HgCd4Te5 (R3m) was studied in r2SCAN+rVV10, where its unit cell volume (hexagonal axes) equals 1039 Å³ and its number of atoms in the cell equals 30. Within r2SCAN, orthorhombic HoLiSn2Te4 (No. 65) is found to have a unit cell volume of 493.9 Å³, a number of formula units Z of 2 and a volume per atom of 30.87 Å³. Within r2SCAN+rVV10, trigonal AlAsGe2Si2 (No. 156) is found to have a unit cell volume (Z = 2) of 260.6 Å³. Within r2SCAN, YIr (Fm-3m) is found to have a unit cell volume of 180.6 Å³ and a number of formula units Z of 4. tetragonal LaSi4Sr (No. 119) was studied in r2SCAN, where its unit cell volume (Z = 2) equals 268.9 Å³. YIrGe (Pnma) was studied in r2SCAN, where its unit cell volume equals 224.0 Å³ and its number of formula units Z equals 4. Within SevenNet-0 (machine-learned potential), tetragonal GaSi2Y (No. 123) (remark: doubtful: it relaxed to a cell whose proportions differ from the given one's by over 8%) is found to have a unit cell volume of 74.29 Å³, a number of atoms in the cell of 4 and a volume per atom of 18.57 Å³. triclinic Be8InMg7S16 (No. 1) was studied in r2SCANh, where its unit cell volume equals 1175 Å³ and its number of atoms in the cell equals 64. Within PBE, cubic Cr (No. 229) is found to have a unit cell volume of 23.10 Å³ and a number of atoms in the cell of 2. rhombohedral Cl9K3W2 (No. 146) was studied in r2SCAN+U, where its unit cell volume (hexagonal axes, 42 atoms) equals 1159 Å³. Within r2SCAN+rVV10, cubic PdSe (No. 225) is found to have a unit cell volume (8 atoms) of 143.1 Å³. cubic NiV7 (No. 229) was studied in HSE06, where its unit cell volume equals 201.1 Å³ and its number of atoms in the cell equals 16.